Q: What does r2SCAN give for tetragonal CdAgCsS2 [I-4m2, #119]?
A: The ΔE_f is -0.83 eV per atom.

Q: What does r2SCANh give for rhombohedral Ti7La4Pb4O24 [R3, #146]?
A: The ΔE_f is -3.04 eV per atom.

Task: estimate the r2SCANh result for Mg2Si2AsP3 [C2].
Answer: ΔE_f -0.51 eV per atom

Q: What does HSE06 give for PbMgSe2 [P4/mmm] (remark: doubtful: it includes the strain energy of another functional's geometry)?
A: The ΔE_f is -0.87 eV per atom.

Q: What does HSE06 give for tetragonal Ag4Si [P-421c, #114] (remark: doubtful: it includes the strain energy of another functional's geometry)?
A: The ΔE_f is 0.11 eV per atom.

Q: What does PBEsol give for orthorhombic Zr2BiScBa2O9 [Cmmm, #65]?
A: The ΔE_f is -2.99 eV per atom.

Q: What does r2SCAN give for rhombohedral Cr2S3 [R-3c, #167]?
A: The ΔE_f is -1.04 eV per atom.
When Cr2S3 (phase not stated) is measured, the formation enthalpy is -432.3 kJ/mol (298.15 K).

Q: What does PBEsol give for CsZnF3 [Pm-3m]?
A: The ΔE_f is -2.50 eV per atom.

Q: What does r2SCAN+rVV10 give for LiTlSm2S4 [Cmcm]?
A: The ΔE_f is -1.88 eV per atom.

Task: estimate the r2SCAN result for orthorhombic Ga3Ni6SiAs2 [Pmn21, #31].
Answer: ΔE_f -0.35 eV per atom

Q: What does PET-MAD-S 1.6 (machine-learned potential) give for rhombohedral Pd3PtSr2 [R-3m, #166]?
A: The ΔE_f is -0.75 eV per atom.

Q: What does r2SCAN give for monoclinic Bi2CaTeSe3 [C2/m, #12]?
A: The ΔE_f is -0.90 eV per atom.

Task: estimate the r2SCAN+rVV10 result for triclinic Dy2Te5O13 [P-1, #2].
Answer: ΔE_f -1.93 eV per atom

Q: What does PBEsol give for tetragonal GaInAg2Se4 [I-42m, #121]?
A: The ΔE_f is -0.37 eV per atom.

Q: What does HSE06 give for rhombohedral Al3Cu3Ni [R3m, #160] (remark: doubtful: it includes the strain energy of another functional's geometry)?
A: The ΔE_f is -0.19 eV per atom.

Task: estimate the r2SCAN result for monoclinic CuPd8P2 [C2/m, #12].
Answer: ΔE_f -0.38 eV per atom

Task: estimate the r2SCAN result for orthorhombic TaYB4 [Pbam, #55].
Answer: ΔE_f -0.69 eV per atom

Q: What does r2SCAN+rVV10 give for monoclinic AuGdEuTe3 [P21/m, #11]?
A: The ΔE_f is -1.35 eV per atom.

Task: estimate the HSE06 result for tetragonal Sn4MgS5 [I4/m, #87].
Answer: ΔE_f -0.56 eV per atom

Q: What does vdW-DF3-opt1 give for tetragonal AlPt2TiSr [I-4m2, #119]?
A: The ΔE_f is -0.91 eV per atom.

Q: What does HSE06 give for monoclinic Be2Si2AsP3 [C2, #5]?
A: The ΔE_f is -0.41 eV per atom.

Task: estimate the r2SCAN+rVV10 result for tetragonal CuRb2Cl4 [P4/mmm, #123].
Answer: ΔE_f -1.66 eV per atom

Task: estimate the optB86b-vdW result for orthorhombic GaTi5 [Cmmm, #65] (remark: doubtful: it includes the strain energy of another functional's geometry).
Answer: ΔE_f -0.21 eV per atom

Task: estimate the r2SCAN result for a sheet of ZnSnS2 (remark: doubtful: it includes the strain energy of another functional's geometry).
Answer: ΔE_f -0.55 eV per atom